Calculated properties

| compound | space group | functional | remark | result |
|---|---|---|---|---|
| Ca3SbPO8 | R3m | MACE-MPA-0 (machine-learned potential) | - | unit cell volume (hexagonal axes, 39 atoms) 529.5 Å³ |
| orthorhombic lithium perchlorate | #62 | HSE06+D3 | - | unit cell volume (24 atoms) 277.2 Å³; volume per atom 11.55 Å³ |
| orthorhombic Ti₃CuZn₂CdSi₂ | #38 | DFT (PBEsol) | - | unit cell volume (18 atoms) 267.0 Å³ |
| TiNb11CuSn3 | Pmm2 | r2SCAN meta-GGA | - | unit cell volume 289.6 Å³; number of atoms in the cell 16 |
| orthorhombic Ca₂Cu₂In | #71 | HSE12s | - | unit cell volume (10 atoms) 233.8 Å³ |
| MgHg2ZnSe4 | Aem2 | MACE-MPA-0 (machine-learned potential) | - | unit cell volume 896.8 Å³; number of atoms in the cell 32 |
| scheelite-type CaMoO4 | I41/a | r2SCAN+rVV10 | - | unit cell volume 306.0 Å³; number of formula units Z 4 |
| monoclinic tricalcium tungstate | #7 | r2SCAN+U | - | unit cell volume (40 atoms) 524.0 Å³ |
| orthorhombic carbon diselenide | #64 | PET-OMAD-S+D3(BJ) (machine-learned potential) | doubtful: it relaxed to a cell whose proportions differ from the given one's by over 8% | unit cell volume (Z = 4) 293.7 Å³ |
| HfPSe | Immm | PET-OMat-S (machine-learned potential) | - | unit cell volume (12 atoms) 229.0 Å³ |
| monoclinic Li₂PbI₄ | #12 | PET-MAD-S 1.6 (machine-learned potential) | - | unit cell volume 533.1 Å³; number of formula units Z 2 |
| hexagonal RbBC | #194 | r2SCAN meta-GGA | - | unit cell volume (Z = 2) 77.28 Å³ |
| monoclinic Tl₆Cd₂BiSb | #6 | r2SCAN meta-GGA | - | unit cell volume (10 atoms) 290.1 Å³ |
| orthorhombic NaGdTi₂O₆ | #31 | PBE+U | - | unit cell volume (20 atoms) 229.8 Å³; volume per atom 11.49 Å³ |
| WC-type tantalum arsenide | - | PET-OMAD-S (machine-learned potential) | - | unit cell volume 34.13 Å³; number of atoms in the cell 2; volume per atom 17.07 Å³ |
| Mn3CuZn4 | Im-3m | DFT (PBE) | - | unit cell volume 216.9 Å³; number of formula units Z 2 |
| orthorhombic strontium stannate | #74 | rigid-ion Morse (force field) | - | unit cell volume 267.6 Å³; number of formula units Z 4; volume per atom 13.38 Å³ |
| trigonal VSiC₂ | #156 | DFT (PBEsol) | - | unit cell volume 86.45 Å³; number of atoms in the cell 8 |
| cubic MgPdAgIn | #216 | MS-B86bl | - | unit cell volume 281.7 Å³; number of formula units Z 4 |
| Hf2TaO5N | P21/c | HSE06 hybrid DFT | - | unit cell volume 405.0 Å³; number of formula units Z 4 |
| tetragonal Sr₂SnZrO₆ | #87 | rigid-ion Morse (force field) | - | unit cell volume 275.0 Å³; number of formula units Z 2; volume per atom 13.75 Å³ |
| tetragonal PbBiInTe₄ | #119 | r2SCAN meta-GGA | - | unit cell volume 497.5 Å³; number of formula units Z 2; volume per atom 35.54 Å³ |
| zinc-blende GaP | F-43m | PET-MAD-S 1.6 (machine-learned potential) | - | unit cell volume 161.7 Å³; number of atoms in the cell 8 |
| TmFeSn2 | Immm | DFT (PBE) | - | unit cell volume 702.1 Å³; number of atoms in the cell 32 |